Simulation summary

antifluorite Li2S (Fm-3m, no. 225), under 20 GPa pressure
functional: PET-OMAD-S (machine-learned potential)
longitudinal speed of sound in a polycrystal: 9.396 km/s
transverse speed of sound in a polycrystal: 4.933 km/s
elastic Debye temperature: 730.3 K